Crystal  Space group  System  Theory  Result
HfZr₂Ir₃  Immm, orthorhombic  -  r²SCAN  volume-normalised absorption cross-section of a small spherical particle in water over 400–700 nm 12 μm²/μm³; volume-normalised absorption cross-section of a small spherical particle in water over 700–1350 nm 4.4 μm²/μm³
Zr₆CuAg  I4/mmm, tetragonal  -  r²SCAN  bare conduction-electron plasma energy E_p 3.32 eV; minimum Drude plasma frequency over polarization directions 2.82 eV; lowest plasmon frequency 15.83 eV; negative of the ratio of the real to the imaginary part of the permittivity at 633 nm 0.44; total solar absorptance of an opaque surface 36 %; T_lum (film thickness 10 nm) 23 %
cubic BaMoO₃  -  -  LAK  mean atomic volume 13.7 Å^3/atom
SrCa₃V₄O₁₂  Pm, monoclinic  -  r2SCAN+U  single-crystal elastic constant C11 302 GPa; single-crystal elastic constant C12 139 GPa; single-crystal elastic constant C13 120 GPa; single-crystal elastic constant C22 274 GPa; single-crystal elastic constant C23 117 GPa; single-crystal elastic constant C33 307 GPa
CaSc₃Se₄  P4/mmm, tetragonal  -  r²SCAN  reflectivity at 450 nm 10 %; reflectivity at 550 nm 8 %; reflectivity at 633 nm 44 %; reflectivity at 650 nm 48 %
Mg₁₂Ag₂AlGa  Cmmm, orthorhombic  -0.5% biaxial strain in the (001) plane  GGA-PBEsol  density of states N(E) averaged over approximately E_F ± 0.4 eV 0.379 states/eV per atom; strain energy 0.161 meV atom⁻¹; avg. in-plane stress (+ = tension) -0.276 GPa
TlCr(SO₄)₂  C2/m, monoclinic  -  r2SCAN+U  DOS effective mass m_d* of the conduction band 9.6 m_0; electron effective density of states (Nc) at 300 K 7.4e+20 cm^-3; splitting between the lowest CB and the next like-spin CB 0.01 eV; hole mass 6.4 m_0; m_dh* 7.8 m_0; effective DOS N_v (T = 300 K) 5.4e+20 cm^-3
Y2Te3  Ia-3  -  HSE  theoretical direct band gap 1.84 eV; theoretical band-gap energy (incl. SOC) 1.61 eV